## R$\bar{3}$c Al$_{2}$O$_{3}$(11$\bar{2}$3) covered by Pnnm OsAs$_{2}$(010)
r2SCAN+rVV10 with HSE06 band edges results
E$_{v}$(OsAs$_{2}$) - E$_{v}$(Al$_{2}$O$_{3}$): 1.92 eV
E$_{c}$(OsAs$_{2}$) - E$_{c}$(Al$_{2}$O$_{3}$): -5.02 eV

## P21/m ZrSe3(001) on P-3m1 Ge2Sb2Te5(0001)
r2SCAN+rVV10 with HSE06 band edges results
E$_{v}$(ZrSe$_{3}$) - E$_{v}$(Ge$_{2}$Sb$_{2}$Te$_{5}$): -0.64 eV
E$_{c}$(ZrSe$_{3}$) - E$_{c}$(Ge$_{2}$Sb$_{2}$Te$_{5}$): -0.02 eV

## F-43m GaP(110) on I-42d ZnSiAs2(110)
r2SCAN+rVV10 results
remark: not checked against measurements
E$_{v}$(GaP) - E$_{v}$(ZnSiAs$_{2}$): -0.36 eV
E$_{c}$(GaP) - E$_{c}$(ZnSiAs$_{2}$): 0.09 eV

## P$\bar{4}$m2 Si$_{3}$Ge(112) [diamond structure (110)] covered by Pnma YFeO$_{3}$(001)
r2SCAN+rVV10 with HSE06 band edges results
E$_{v}$(YFeO$_{3}$) - E$_{v}$(Si$_{3}$Ge): -2.63 eV
E$_{c}$(YFeO$_{3}$) - E$_{c}$(Si$_{3}$Ge): 0.18 eV

## C2/m As$_{2}$Te$_{3}$(100) covered by Fm$\bar{3}$m AgCl(100)
r2SCAN+rVV10 with HSE06 band edges results
E$_{v}$(AgCl) - E$_{v}$(As$_{2}$Te$_{3}$): -0.73 eV
E$_{c}$(AgCl) - E$_{c}$(As$_{2}$Te$_{3}$): 0.96 eV

## F$\bar{4}$3m BN(110) covered by R$\bar{3}$m BaTiF$_{6}$(10$\bar{1}$0)
r2SCAN+rVV10 with HSE06 band edges results
E$_{v}$(BaTiF$_{6}$) - E$_{v}$(BN): -4.38 eV
E$_{c}$(BaTiF$_{6}$) - E$_{c}$(BN): -3.53 eV

## Fd$\bar{3}$m Si(111) covered by Pnma PbCl$_{2}$(001)
r2SCAN+rVV10 with HSE06 band edges results
E$_{v}$(PbCl$_{2}$) - E$_{v}$(Si): -3.36 eV
E$_{c}$(PbCl$_{2}$) - E$_{c}$(Si): -0.221 eV

## C2/m Y2Si2O7(110) on Fd-3m Ge(111)
r2SCAN+rVV10 with HSE06 band edges results
E$_{v}$(Y$_{2}$Si$_{2}$O$_{7}$) - E$_{v}$(Ge): -3.98 eV
E$_{c}$(Y$_{2}$Si$_{2}$O$_{7}$) - E$_{c}$(Ge): 1.96 eV